| compound | symmetry | method | result |
|---|---|---|---|
| C₈H₁₂BClN₄Se₂Zn | No. 2 | r2SCAN+rVV10 | EFG V_zz (Zn) 7.72 ×10²¹ V/m²; Zn quadrupolar asymmetry parameter η_Q 0.21; Zn quadrupolar coupling magnitude 22.8 MHz; highest NQR transition frequency for Zn 6.78 MHz; EFG V_zz (B) -1.41 ×10²¹ V/m²; B quadrupolar asymmetry parameter η_Q 0.76 |
| SrU₂S₆ | No. 162 | r2SCAN+rVV10 | EFG V_zz (Sr) 0.89 ×10²¹ V/m²; Sr quadrupolar asymmetry parameter η_Q 0.00; Sr quadrupolar coupling magnitude 6.54 MHz; highest NQR transition frequency for Sr 1.09 MHz; EFG V_zz (S) -0.43 ×10²¹ V/m²; S quadrupolar asymmetry parameter η_Q 0.28 |
| Sc₄CoGe₈ | No. 25 | r²SCAN | EFG V_zz (Co) 0.59 ×10²¹ V/m²; Co quadrupolar asymmetry parameter η_Q 0.61; Co quadrupolar coupling magnitude 6.02 MHz; highest NQR transition frequency for Co 1.24 MHz |
| maricite-type AgMnVO₄ | - | r2SCAN+U | EFG V_zz (Ag) 8.16 ×10²¹ V/m²; Ag quadrupolar asymmetry parameter η_Q 0.38; EFG V_zz (Mn) 5.32 ×10²¹ V/m²; Mn quadrupolar asymmetry parameter η_Q 0.67; Mn quadrupolar coupling magnitude 42.5 MHz; highest NQR transition frequency for Mn 11.9 MHz |
| Y₃PdGa₃ | No. 12 | r²SCAN | EFG V_zz (Pd) 6.45 ×10²¹ V/m²; Pd quadrupolar asymmetry parameter η_Q 0.47; Pd quadrupolar coupling magnitude 103 MHz; highest NQR transition frequency for Pd 29.7 MHz |
| RbBiZnS₃ | No. 11 | r2SCAN+rVV10 | EFG V_zz (Rb) -2.08 ×10²¹ V/m²; Rb quadrupolar asymmetry parameter η_Q 0.72; Rb quadrupolar coupling magnitude 6.70 MHz; highest NQR transition frequency for Rb 3.63 MHz; EFG V_zz (Bi) -16.4 ×10²¹ V/m²; Bi quadrupolar asymmetry parameter η_Q 0.25 |
| BaNiPdGe₂ | No. 119 | r²SCAN | EFG V_zz (Ba) -7.89 ×10²¹ V/m²; Ba quadrupolar asymmetry parameter η_Q 0.00; Ba quadrupolar coupling magnitude 45.0 MHz; highest NQR transition frequency for Ba 22.5 MHz; EFG V_zz (Pd) 4.84 ×10²¹ V/m²; Pd quadrupolar asymmetry parameter η_Q 0.00 |
| FeGe2 | C2/m | r²SCAN | EFG V_zz (Fe) 2.22 ×10²¹ V/m²; Fe quadrupolar asymmetry parameter η_Q 0.40 |
| Cs₂NiCrS₄ | No. 70 | r2SCAN+rVV10 | EFG V_zz (Cs) 2.16 ×10²¹ V/m²; Cs quadrupolar asymmetry parameter η_Q 0.92; Cs quadrupolar coupling magnitude 0.179 MHz; highest NQR transition frequency for Cs 0.035 MHz; EFG V_zz (Ni) -1.67 ×10²¹ V/m²; Ni quadrupolar asymmetry parameter η_Q 0.56 |
| MgSiF6 | R-3 | r²SCAN | EFG V_zz (Mg) -0.103 ×10²¹ V/m²; Mg quadrupolar asymmetry parameter η_Q 0.00; Mg quadrupolar coupling magnitude 0.497 MHz; highest NQR transition frequency for Mg 0.149 MHz; EFG V_zz (Si) -0.069 ×10²¹ V/m²; Si quadrupolar asymmetry parameter η_Q 0.00 |
| LaPd₄CuZn₂ | No. 166 | r²SCAN | EFG V_zz (La) -13.2 ×10²¹ V/m²; La quadrupolar asymmetry parameter η_Q 0.00; La quadrupolar coupling magnitude 65.8 MHz; highest NQR transition frequency for La 14.1 MHz; EFG V_zz (Cu) 0.03 ×10²¹ V/m²; EFG V_zz (Zn) 3.56 ×10²¹ V/m² |
| C20H11ClN2O3 | P-1 | r2SCAN+rVV10 | EFG V_zz (Cl) 34.2 ×10²¹ V/m²; Cl quadrupolar asymmetry parameter η_Q 0.13; Cl quadrupolar coupling magnitude 67.6 MHz; highest NQR transition frequency for Cl 33.9 MHz |
| Zr3NiPt2ZnAl2 | Amm2 | r²SCAN | EFG V_zz (Ni) 2.55 ×10²¹ V/m²; Ni quadrupolar asymmetry parameter η_Q 0.53; Ni quadrupolar coupling magnitude 9.98 MHz; highest NQR transition frequency for Ni 5.22 MHz; EFG V_zz (Zn) 1.44 ×10²¹ V/m²; Zn quadrupolar asymmetry parameter η_Q 0.84 |
| LuCrO₂ | No. 13 | r2SCAN+U | EFG V_zz (Lu) 20.9 ×10²¹ V/m²; Lu quadrupolar asymmetry parameter η_Q 0.00; Lu quadrupolar coupling magnitude 1765 MHz; highest NQR transition frequency for Lu 378 MHz; EFG V_zz (Cr) -10.8 ×10²¹ V/m²; Cr quadrupolar asymmetry parameter η_Q 0.02 |
| BaLaMg₂Sn₂ | No. 164 | r²SCAN | EFG V_zz (Ba) -4.09 ×10²¹ V/m²; Ba quadrupolar asymmetry parameter η_Q 0.00; Ba quadrupolar coupling magnitude 23.4 MHz; highest NQR transition frequency for Ba 11.7 MHz; EFG V_zz (La) 0.29 ×10²¹ V/m²; La quadrupolar asymmetry parameter η_Q 0.00 |
| Nb₁₂GaSn₃ | No. 47 | r²SCAN | EFG V_zz (Ga) -1.51 ×10²¹ V/m²; Ga quadrupolar asymmetry parameter η_Q 0.27; Ga quadrupolar coupling magnitude 6.25 MHz; highest NQR transition frequency for Ga 3.17 MHz |
| Eu₂YbNbO₆ | No. 14 | r²SCAN | EFG V_zz (Eu) -11.1 ×10²¹ V/m²; Eu quadrupolar asymmetry parameter η_Q 0.42; Eu quadrupolar coupling magnitude 243 MHz; highest NQR transition frequency for Eu 70.6 MHz; EFG V_zz (Nb) -2.04 ×10²¹ V/m²; Nb quadrupolar asymmetry parameter η_Q 0.67 |
| FeB-type HfB | Pnma | r²SCAN | EFG V_zz (Hf) 13.1 ×10²¹ V/m²; Hf quadrupolar asymmetry parameter η_Q 0.77; Hf quadrupolar coupling magnitude 1068 MHz; highest NQR transition frequency for Hf 214 MHz; EFG V_zz (B) -0.40 ×10²¹ V/m²; B quadrupolar asymmetry parameter η_Q 0.07 |
| C₁₈H₁₂N₂O₂ | No. 2 | r2SCAN+rVV10 | EFG V_zz (O) -13.5 ×10²¹ V/m²; O quadrupolar asymmetry parameter η_Q 0.48; O quadrupolar coupling magnitude 8.36 MHz; highest NQR transition frequency for O 2.41 MHz; EFG V_zz (N) -5.78 ×10²¹ V/m²; N quadrupolar asymmetry parameter η_Q 0.51 |
| Ca₄SiAs | No. 123 | r²SCAN | EFG V_zz (Ca) -1.04 ×10²¹ V/m²; Ca quadrupolar asymmetry parameter η_Q 0.74; Ca quadrupolar coupling magnitude 1.03 MHz; highest NQR transition frequency for Ca 0.208 MHz; EFG V_zz (Si) 0.48 ×10²¹ V/m²; Si quadrupolar asymmetry parameter η_Q 0.00 |
| TaPt₁₂Al₃ | No. 123 | r²SCAN | EFG V_zz (Ta) 0.43 ×10²¹ V/m²; Ta quadrupolar asymmetry parameter η_Q 0.00; Ta quadrupolar coupling magnitude 33.3 MHz; highest NQR transition frequency for Ta 7.14 MHz |
| ZnMnAl₄Se₈ | No. 81 | r2SCAN+rVV10 | EFG V_zz (Zn) 0.97 ×10²¹ V/m²; Zn quadrupolar asymmetry parameter η_Q 0.00; Zn quadrupolar coupling magnitude 2.87 MHz; highest NQR transition frequency for Zn 0.862 MHz; EFG V_zz (Mn) 0.83 ×10²¹ V/m²; Mn quadrupolar asymmetry parameter η_Q 0.01 |
| MnFe₂NiN | No. 123 | r²SCAN | EFG V_zz (Mn) -4.95 ×10²¹ V/m²; Mn quadrupolar asymmetry parameter η_Q 0.00; Mn quadrupolar coupling magnitude 39.5 MHz; highest NQR transition frequency for Mn 11.9 MHz; EFG V_zz (Fe) -6.52 ×10²¹ V/m²; Fe quadrupolar asymmetry parameter η_Q 0.44 |
| Mg₂NiIr₅B₂ | No. 127 | r²SCAN | EFG V_zz (Mg) -0.44 ×10²¹ V/m²; Mg quadrupolar asymmetry parameter η_Q 0.34; Mg quadrupolar coupling magnitude 2.13 MHz; highest NQR transition frequency for Mg 0.626 MHz; EFG V_zz (Ni) 3.61 ×10²¹ V/m²; Ni quadrupolar asymmetry parameter η_Q 0.22 |
| La₂PdAu₃Al₄ | No. 115 | r²SCAN | EFG V_zz (La) 6.16 ×10²¹ V/m²; La quadrupolar asymmetry parameter η_Q 0.02; La quadrupolar coupling magnitude 30.7 MHz; highest NQR transition frequency for La 6.58 MHz; EFG V_zz (Pd) 2.00 ×10²¹ V/m²; Pd quadrupolar asymmetry parameter η_Q 0.00 |
| Ca₅Mg₂Ga | No. 55 | r²SCAN | EFG V_zz (Mg) 0.32 ×10²¹ V/m²; Mg quadrupolar asymmetry parameter η_Q 0.16; Mg quadrupolar coupling magnitude 1.54 MHz; highest NQR transition frequency for Mg 0.460 MHz; EFG V_zz (Ga) 4.41 ×10²¹ V/m²; Ga quadrupolar asymmetry parameter η_Q 0.08 |
| Gd₃NiAlS₇ | No. 173 | r²SCAN | EFG V_zz (Gd) -11.7 ×10²¹ V/m²; Gd quadrupolar asymmetry parameter η_Q 0.36; Gd quadrupolar coupling magnitude 358 MHz; highest NQR transition frequency for Gd 183 MHz; EFG V_zz (Ni) 1.25 ×10²¹ V/m²; Ni quadrupolar asymmetry parameter η_Q 0.02 |
| C15H18BrNO3 | P21 | r2SCAN+rVV10 | EFG V_zz (N) -3.29 ×10²¹ V/m²; N quadrupolar asymmetry parameter η_Q 0.05; N quadrupolar coupling magnitude 1.63 MHz; highest NQR transition frequency for N 1.24 MHz; EFG V_zz (Br) 73.7 ×10²¹ V/m²; Br quadrupolar asymmetry parameter η_Q 0.11 |
| Cu₂ZnAl | No. 123 | r²SCAN | EFG V_zz (Cu) -0.54 ×10²¹ V/m²; Cu quadrupolar asymmetry parameter η_Q 0.00; Cu quadrupolar coupling magnitude 2.86 MHz; highest NQR transition frequency for Cu 1.43 MHz; EFG V_zz (Zn) 0.04 ×10²¹ V/m²; Zn quadrupolar asymmetry parameter η_Q 0.00 |
| MgCdTe2 | P-4m2 | r2SCAN+rVV10 | EFG V_zz (Mg) 0.111 ×10²¹ V/m²; Mg quadrupolar asymmetry parameter η_Q 0.00; Mg quadrupolar coupling magnitude 0.535 MHz; highest NQR transition frequency for Mg 0.160 MHz; EFG V_zz (Cd) -0.37 ×10²¹ V/m²; Cd quadrupolar asymmetry parameter η_Q 0.00 |
| LaFeGeN | P4/nmm | r²SCAN | EFG V_zz (Ge) 3.36 ×10²¹ V/m²; Ge quadrupolar asymmetry parameter η_Q 0.00; Ge quadrupolar coupling magnitude 15.9 MHz; highest NQR transition frequency for Ge 2.65 MHz; EFG V_zz (N) 2.66 ×10²¹ V/m²; N quadrupolar asymmetry parameter η_Q 0.00 |
| PdAs | No. 194 | r²SCAN | EFG V_zz (As) 1.41 ×10²¹ V/m²; As quadrupolar asymmetry parameter η_Q 0.00; As quadrupolar coupling magnitude 10.6 MHz; highest NQR transition frequency for As 5.29 MHz |